Calculated properties

compound; symmetry; case; theory; remark; result
orthorhombic ordered CdSe0.25S0.75; Pmn21; mobile holes (h⁺); HSE06 + spin-orbit coupling; -; "Seebeck coefficient at 300 K (doping 1e+18 per cm³) 534 μV/K; Seebeck coefficient at 300 K (doping 1e+19 per cm³) 338 μV/K; Seebeck coefficient at 300 K (doping 1e+20 per cm³) 162 μV/K; Seebeck coefficient at 300 K (doping 1e+21 per cm³) 63 μV/K"
rhombohedral BaAl2O(BO3)2; R32; substitutional Ni on the Al site (Ni_{Al}); r2SCAN with HSE06 band edges; -; "zero phonon line (electron capture at charge 0) 3.36 eV; relaxation energy (electron capture at charge 0) 1.40 eV; mean phonon energy (electron capture at charge 0) 85 meV; classical barrier to nonradiative capture (electron capture at charge 0) 0.69 eV; emission peak if radiative (electron capture at charge 0) 1.96 eV; emission width at 300 K (electron capture at charge 0) 0.84 eV"
tetragonal Hf4Co3Ru; I4/mmm; -; r2SCAN meta-GGA; -; volume 16.2 Å³/atom
orthorhombic LuOsB2; Pnma; -; r2SCAN meta-GGA; -; "field gradient Vzz (Lu) 6.84 ×10²¹ V/m²; field gradient's asymmetry (Lu) 0.20; quadrupole coupling size (Lu) 577 MHz; highest NQR line (Lu) 123 MHz; field gradient's asymmetry (B) 0.88"
orthorhombic Pt2SiS2; Pbcn; (110) facet; r2SCAN meta-GGA; -; surface ionization energy 5.48 eV
orthorhombic BiInO3; Pnma; ISPIN = 1; r2SCAN meta-GGA; -; "density 8.51 g/cm³; cohesive energy 4.17 eV/atom"
tetragonal Cu5Ag4; I4/mmm; -; r2SCAN meta-GGA; -; bulk modulus 126 GPa
spinel Co2MnS4; -; -; r2SCAN meta-GGA; -; net magnetic moment 0.00 μB/atom
orthorhombic TlCdScF6; Imma; -; r2SCAN meta-GGA; -; "quadrupole coupling size (Sc) 8.75 MHz; highest NQR line (Sc) 1.73 MHz"
La4Ge3; I-43d; holes; HSE06 + spin-orbit coupling; -; "Seebeck coefficient at 600 K (doping 1e+18 per cm³) 20 μV/K; Seebeck coefficient at 600 K (doping 1e+19 per cm³) 32 μV/K; Seebeck coefficient at 600 K (doping 1e+20 per cm³) 82 μV/K; Seebeck coefficient at 600 K (doping 1e+21 per cm³) 42 μV/K"
Ag2ZnSnS4(001) with a HfIr3(100) overlayer; -; -; r2SCAN+rVV10; -; "shortest distance across 2.35 Å; interface dipole 0.65 eV"
triclinic NiCr2Ti3(PO4)6; P1; -; r2SCAN+U; -; magnetisation 0.26 T
monoclinic CrAl3; C2/m; -; r2SCAN meta-GGA; -; elastic constant (C46) 0.1 GPa
wurtzite BeO; P63mc; vacancy of Be next to a vacancy of O; r2SCAN meta-GGA; "v_Be–v_O(-4) is lower with its parts further apart; v_Be–v_O(-4) may not be converged"; transition level above valence band (-2/-4) 8.76 eV
orthorhombic TbIrSi; Pnma; -; r2SCAN meta-GGA; -; "permittivity at 633 nm (ε1) 5.7; permittivity at 633 nm (ε2) 13"
orthorhombic KAuS5; Ibam; substitutional As on the S site (As_{S}), Wyckoff position 16k (0.21, 0.18, 0.11), at the defect's most favourable chemical potential limit; r2SCAN with HSE06 band edges; -; "formation energy with Fermi level at valence band top (charge +1) 0.39 eV; formation energy with Fermi level at valence band top (charge 0) 1.17 eV; formation energy with Fermi level at valence band top (charge -1) 2.81 eV"
FePtAu2; P4mm; -; r2SCAN meta-GGA; -; net magnetic moment 0.89 μB/atom
tetragonal ScZrAu4; P4/mmm; -; r2SCAN meta-GGA; -; "permittivity at 633 nm (ε1) 12; permittivity at 633 nm (ε2) 21"
tetragonal Y3CoZn2; P4/mmm; -; GGA-PBEsol; -; formation energy -0.28 eV/atom
orthorhombic Tl2TiCl5; Pmmm; -; r2SCAN+U+rVV10 shifted to the HSE06 gap; -; "refractive index at 589 nm (along a) 2.01; refractive index at 589 nm (along b) 2.00; refractive index at 589 nm (along c) 1.99"
cubic Y4Ga12Al; Im-3m; -; r2SCAN meta-GGA; -; bulk modulus 77 GPa
orthorhombic Ag2SnTe2S; Cmc21; interstitial Zn (Zn_{i}); the study of a defect (r2SCAN+rVV10, against HSE06's band edges); -; "defect's formation energy in mid-gap, under the growth that favours it 1.91 eV; interstitial's formation energy in mid-gap, from its element 0.39 eV"
monoclinic Sb2O5; C2/c; -; HSE06 hybrid DFT; -; computed least direct gap 2.36 eV
orthorhombic Cu3As; Pmmn; -; r2SCAN meta-GGA; -; "interband ε2 (3 eV) 15; interband ε2 (5 eV) 7.7"
orthorhombic InO(OH); Pmn21; -; r2SCAN meta-GGA; -; "rms displacement at 298 K (H, a) 0.139 Å; rms displacement at 298 K (H, b) 0.121 Å; rms displacement at 298 K (H, c) 0.122 Å"
BaAg8Zn4; I4/mmm; -; r2SCAN meta-GGA; -; "permittivity at 633 nm (ε1) -18; permittivity at 633 nm (ε2) 12"
tetragonal Y8Sn5P; I-4; -; r2SCAN meta-GGA; -; "shear modulus 33.7 GPa; Young's modulus 86.2 GPa; Poisson ratio 0.28; density 5.74 g/cm³; hydrostatic bulk modulus 64.3 GPa; universal anisotropy index 0.46"
tetragonal Y2Pd4InSi3; P-4m2; -; r2SCAN meta-GGA; -; "plasma frequency 5.07 eV; rms Fermi velocity 6.19 ×10⁵ m/s; resistivity times mean free path 12.2 ×10⁻¹⁶ Ω m²; lowest plasma frequency 4.69 eV; highest plasma frequency 5.25 eV; resistivity times mean free path along best axis 11.2 ×10⁻¹⁶ Ω m²"
tetragonal La2NiCu3Sn4; P-4m2; -; r2SCAN meta-GGA; -; "nearest neighbours (Cu–Sn) 2.56 Å; nearest neighbours (Ni–Sn) 2.58 Å; nearest neighbours (La–Ni) 3.35 Å"
L12-ordered Fe3Pt; -; -; r2SCAN meta-GGA; -; "mean Bader basin volume (Fe) 11.1 Å³; mean Bader basin volume (Pt) 19.4 Å³"
BaNi2P2; I4/mmm; -; r2SCAN meta-GGA; -; formation energy -0.89 eV/atom
tetragonal Zr2Pt2InSb; I-42d; -; r2SCAN meta-GGA; -; highest polar longitudinal frequency 223 cm-1